At the r²SCAN+U level, MgPdV2O6 (C2/m) shows a conventional cell volume of 1894 Å³ and a number of formula units Z of 16.
According to HSE06, SrMg3Al2Si2O10F2 (C2) has a unit cell volume (Z = 2) of 469.2 Å³ and a volume per atom of 11.73 Å³.
At the rSCAN level, cubic diamond (C) shows a cell volume V (8 atoms) of 44.94 Å³.
According to PBEsol, ordered PbGe0.5Si2.5 (Cm, No. 8) has a volume of the unit cell of 390.3 Å³ and a number of atoms in the cell of 16.
At the r2SCAN level, Ti7B10C2 (P-6m2) shows a conventional cell volume (19 atoms) of 168.5 Å³.
At the r2SCAN level, Sc12Ni6Si (Im-3, No. 204) shows a cell volume V of 712.1 Å³ and a number of formula units Z of 2.
According to HSE06, Ni2In3Sn (Pn-3m, No. 224) has a unit cell volume of 234.3 Å³ and a number of atoms in the cell of 12.
According to r2SCAN, Cs2La2SnPbF12 (P3, No. 143) has a cell volume V (Z = 1) of 314.1 Å³ and a volume per atom of 17.45 Å³.
According to r2SCAN, Hf3C2 (P63/mmc) has a volume of the unit cell of 150.8 Å³, a number of formula units Z of 2 and a volume per atom of 15.08 Å³.
At the r2SCAN level, SbO2F (Pnna) shows a cell volume V of 225.0 Å³ and a number of atoms in the cell of 16.
At the PET-OMat-S (machine-learned potential) level, Fe2Rh4SnPb (Cmmm) shows a unit-cell volume of 250.2 Å³ and a number of formula units Z of 2.
At the MACE-MPA-0 (machine-learned potential) level, TaNbAsP (Pc, No. 7) shows a volume of the unit cell of 132.0 Å³, a number of formula units Z of 2 and a volume per atom of 16.50 Å³.